r2SCAN+rVV10 predicts that YBiHfO5 in P21/c has a unit cell volume (32 atoms) of 439.7 Å³ and a volume per atom of 13.74 Å³. r2SCAN+rVV10 predicts that Na3SbO4 in P2/c has a unit cell volume (16 atoms) of 191.4 Å³ and a volume per atom of 11.96 Å³. DFT (PBEsol) gives CdHg3MgSe5 in C2221 a volume of the unit cell of 1130 Å³ and a number of formula units Z of 4. r2SCAN+rVV10 gives GaSr4Sb4 in P42/nmc a volume of the conventional unit cell (Z = 2) of 619.6 Å³ and a volume per atom of 34.42 Å³. r2SCAN meta-GGA predicts that Ag3Pt5 in Amm2 has a cell volume (16 atoms) of 253.9 Å³. DFT (PBE) gives Ni6MgCaC2 in Fm-3m a unit-cell volume of 469.6 Å³, a number of formula units Z of 4 and a volume per atom of 11.74 Å³. r2SCAN meta-GGA predicts that Pt7Ni5 in C2 has a unit cell volume (24 atoms) of 326.9 Å³ and a volume per atom of 13.62 Å³. r2SCAN+rVV10 predicts that Mn2OSe in P-4m2 has a cell volume V (4 atoms) of 67.56 Å³ and a volume per atom of 16.89 Å³. rev-vdW-DF2 gives Zn2Sc2O5 in P-3m1 a conventional cell volume (Z = 1) of 103.9 Å³ and a volume per atom of 11.55 Å³. SevenNet-0 (machine-learned potential) gives NbRb2Br2I4 in I4/mmm a unit-cell volume (Z = 2) of 759.2 Å³. DFT (PBEsol) predicts that PtFeV6 in Pm-3 has a cell volume V of 102.2 Å³ and a number of atoms in the cell of 8. r2SCAN meta-GGA gives Zn3Pr4Si5 in P-6m2 a volume of the conventional unit cell of 255.8 Å³ and a number of formula units Z of 1.